First-principles data

Compound  Space group  Theory  Result
uranium vanadium carbide U2VC3  R-3m  r2SCAN meta-GGA  unit cell volume (hexagonal axes) 225.0 Å³; number of atoms in the cell 18
LiYOSe  R3m  DFT-LDA  unit cell volume (hexagonal axes) 193.5 Å³; number of atoms in the cell 12
HfSi2GeO8  Cmmm  DFT-LDA  unit cell volume 221.7 Å³; number of atoms in the cell 24; volume per atom 9.236 Å³
ordered Sn0.5Ge0.5  R3m  r2SCAN meta-GGA  unit cell volume (hexagonal axes, 30 atoms) 869.0 Å³